Formula, Case, Method, Remark, Result
a-Al25Hf12.5O62.5 (at.%), "Cl interstitial, site-averaged", hybrid DFT (HSE06), this method missed its lab check; a learned potential made the glass, vertical (Franck–Condon) +1 → 0 transition level above the VBM 5.42 eV; vertical (Franck–Condon) +1 → 0 transition level below the CBM 0.31 eV; vertical (Franck–Condon) 0 → -1 transition level above the VBM 3.14 eV; vertical (Franck–Condon) 0 → -1 transition level below the CBM 2.49 eV
a-Ge33.33O66.67 (at.%), "W replacing Ge, site-averaged", hybrid DFT (HSE06), this method missed its lab check; a learned potential made the glass, vertical (Franck–Condon) +2 → +1 transition level above the VBM 3.88 eV; vertical (Franck–Condon) +2 → +1 transition level below the CBM 1.37 eV; vertical (Franck–Condon) +1 → +2 transition level above the VBM 1.22 eV; vertical (Franck–Condon) +1 → +2 transition level below the CBM 4.00 eV; vertical (Franck–Condon) 0 → +1 transition level above the VBM 0.91 eV; vertical (Franck–Condon) 0 → +1 transition level below the CBM 4.30 eV
a-Hf33.33O66.67 (at.%), "Bi replacing Hf, site-averaged", hybrid DFT (HSE06), this method missed its lab check; a learned potential made the glass, vertical (Franck–Condon) -1 → 0 transition level above the VBM 0.56 eV; vertical (Franck–Condon) -1 → 0 transition level below the CBM 5.05 eV; vertical (Franck–Condon) -2 → -1 transition level above the VBM 3.10 eV; vertical (Franck–Condon) -2 → -1 transition level below the CBM 2.51 eV
amorphous HfSiO4, "As on O's site, mean over sites", hybrid DFT (HSE06), this method missed its lab check; a learned potential made the glass, vertical (Franck–Condon) +1 → 0 transition level above the VBM 5.24 eV; vertical (Franck–Condon) +1 → 0 transition level below the CBM 0.72 eV; vertical (Franck–Condon) 0 → +1 transition level above the VBM 1.62 eV; vertical (Franck–Condon) 0 → +1 transition level below the CBM 4.32 eV; vertical (Franck–Condon) 0 → -1 transition level above the VBM 5.09 eV; vertical (Franck–Condon) 0 → -1 transition level below the CBM 0.85 eV
a-Si42.86N57.14 (at.%), "Si-on-N antisite, site-averaged", hybrid DFT (HSE06), this method missed its lab check in oxides; a learned potential made the glass; only 2 of 6 sites gave a value, vertical (Franck–Condon) +1 → +2 transition level above the VBM 0.12 eV; vertical (Franck–Condon) +1 → +2 transition level below the CBM 4.19 eV; vertical (Franck–Condon) +1 → 0 transition level above the VBM 3.69 eV; vertical (Franck–Condon) +1 → 0 transition level below the CBM 0.45 eV